Computed values

| Formula | Symmetry | Theory | Remark | Result |
|---|---|---|---|---|
| Cd4ZnSeTe4 | Cm | r²SCAN | - | unit cell volume 648.6 Å³; number of formula units Z 2 |
| Mn2FeGa | Imm2 | r²SCAN | - | cell volume V (Z = 2) 104.1 Å³; volume per atom 13.01 Å³ |
| Ag2OsBr6 | R-3 | r²SCAN | - | volume of the conventional unit cell (hexagonal axes) 762.8 Å³; number of atoms in the cell 27; volume per atom 28.25 Å³ |
| KAu2PO4 | I-42m | r²SCAN | - | cell volume (16 atoms) 232.1 Å³ |
| Ti2AlC MAX phase | P63/mmc | MACE-MPA-0 (machine-learned potential) | - | volume of the unit cell (Z = 2) 110.8 Å³ |
| BaFePdAs2 | I4/mmm | r²SCAN | - | volume of the unit cell 441.4 Å³; number of atoms in the cell 20 |
| Hf2GaO | Cm | PBEsol | - | conventional cell volume (8 atoms) 120.5 Å³ |
| alpha-ThSi2-type LaSi2 | I41/amd | HSE06+D3 | - | unit cell volume 247.8 Å³; number of atoms in the cell 12 |
| KFeO2 | C2/c | r2SCAN+U | - | unit cell volume (Z = 4) 282.6 Å³ |
| YLuV2O8 | I-4 | PET-OMat-S (machine-learned potential) | - | unit cell volume 284.8 Å³; number of formula units Z 2; volume per atom 11.87 Å³ |
| Ag2MnGeTe4 | I-42m | PBEsol | not the ground state | unit-cell volume (16 atoms) 392.7 Å³ |
| WSiC2 | P-4m2 | PBE | - | unit-cell volume (Z = 1) 47.91 Å³; volume per atom 11.98 Å³ |
| MoNbN2 | P-6m2 | SevenNet-l3i5 (machine-learned potential) | - | volume of the conventional unit cell (4 atoms) 42.27 Å³; volume per atom 10.57 Å³ |
| MgSi2 | P-3m1 | PBEsol | - | conventional cell volume 57.10 Å³; number of formula units Z 1; volume per atom 19.03 Å³ |
| NiAg5Au2In16 | I222 | HSE06 | - | unit cell volume 1062 Å³; number of formula units Z 2 |
| WPd2 | Immm | PBEsol | - | cell volume (6 atoms) 87.60 Å³; volume per atom 14.60 Å³ |